First-principles data

Ag3Zn4 (I4/mmm); DFT (r2SCAN); energy above hull 29 meV/atom; cohesive energy 2.09 eV/atom; states at Fermi level 0.24 per eV per atom; unenhanced Sommerfeld coefficient 3.99 mJ/(mol K²); density 9.03 g/cm³
ScFeAl2 (P4/mmm); PBEsol+DMFT; electronic heat capacity coefficient γ 18.704 mJ/(mol K²)
Ag-doped Cu3Sn (Ag on 15/30 Cu sites); DFT (r2SCAN) (remark: it fails the test of stability); volume change on forming from the elements -6.44 %; heat of formation 0.0316 eV/atom; energy above competing phases 0.0576 eV/atom
cubic perovskite BaMoO3, under uniaxial strain of -3% in the [111] direction, other dimensions fixed; PBEsol+DMFT; electronic heat capacity coefficient γ 7.585 mJ/(mol K²)
Ba2LuBiO6 (R-3); DFT (r2SCAN); vibrational entropy (50 K) 29 J/(mol K); vibrational entropy (100 K) 90 J/(mol K); vibrational entropy (200 K) 197 J/(mol K); vibrational entropy (298 K) 276 J/(mol K); vibrational entropy (600 K) 435 J/(mol K); vibrational entropy (1000 K) 559 J/(mol K)
ScRh2Ga (P4/mmm); DFT (r2SCAN); energy above hull 24 meV/atom; cohesive energy 5.45 eV/atom; states at Fermi level 0.14 per eV per atom; unenhanced Sommerfeld coefficient 1.32 mJ/(mol K²); density 9.00 g/cm³
Zr6FeTe2 (P-62m); DFT (r2SCAN); energy above hull 0.0 meV/atom; cohesive energy 5.36 eV/atom; states at Fermi level 0.59 per eV per atom; unenhanced Sommerfeld coefficient 12.42 mJ/(mol K²); density 7.42 g/cm³; formation energy with spin-orbit coupling -0.545 eV/atom
Mg2MnPd5 (Pbam); DFT (r2SCAN); energy above hull 8 meV/atom; cohesive energy 3.97 eV/atom; states at Fermi level 0.29 per eV per atom; unenhanced Sommerfeld coefficient 5.36 mJ/(mol K²); density 8.66 g/cm³
YNiSi (I4_1md); PBEsol+DMFT; electronic heat capacity coefficient γ 5.076 mJ/(mol K²)
SrLaZn4 (P6/mmm); DFT (r2SCAN); energy above hull 0.0 meV/atom; cohesive energy 2.26 eV/atom; states at Fermi level 0.96 per eV per atom; unenhanced Sommerfeld coefficient 13.56 mJ/(mol K²); density 5.64 g/cm³
Ag2In2Te3Se (C2); r2SCAN+rVV10; vibrational entropy (50 K) 85.6 J/(mol K); vibrational entropy (100 K) 176.8 J/(mol K); vibrational entropy (200 K) 299.2 J/(mol K); vibrational entropy (298 K) 375.2 J/(mol K); vibrational entropy (600 K) 512.8 J/(mol K); vibrational entropy (1000 K) 614.4 J/(mol K)
CeNiC2 (Amm2); DFT (r2SCAN); energy above hull 0.0 meV/atom; cohesive energy 6.30 eV/atom; states at Fermi level 0.45 per eV per atom; unenhanced Sommerfeld coefficient 4.28 mJ/(mol K²); density 7.02 g/cm³